HSE06 gives GeVTe6 [C2/m] a calculated Eg^dir of 0.64 eV and a calculated energy gap including spin-orbit interaction of 0.32 eV.

HSE06 predicts that dicalcium germanide (Ca₂Ge) [Fm3̄m] has a calculated Eg^dir of 1.06 eV and a calculated energy gap including spin-orbit interaction of 0.98 eV.

HSE06 gives Ba2ZnFe2F14 [Pc] a calculated Eg^dir of 1.85 eV.

HSE06 predicts that gallium vanadate (GaVO₄) [P1̄] has a calculated Eg^dir of 3.52 eV.

HSE06 predicts that CaAl4O7 [Pmn21] has a calculated Eg^dir of 5.83 eV and a calculated energy gap including spin-orbit interaction of 5.56 eV.

HSE06 gives CsK₂TlBr₄ [P2/m] a calculated Eg^dir of 4.71 eV, a calculated energy gap including spin-orbit interaction of 4.34 eV and a calculated direct band gap with SOC of 4.45 eV.

HSE06 predicts that NiPtO₃ [R3̄] has a calculated Eg^dir of 3.61 eV and a calculated energy gap including spin-orbit interaction of 3.48 eV.

Experiment gives Ba2MgSi2O7 (phase not stated) a band gap of 7.44 eV (approximate, host of Eu-doped phosphor, photoluminescence excitation). HSE06 predicts that barium magnesium disilicate (Ba₂MgSi₂O₇) [C2/c] has a calculated Eg^dir of 6.40 eV and a calculated energy gap including spin-orbit interaction of 6.25 eV.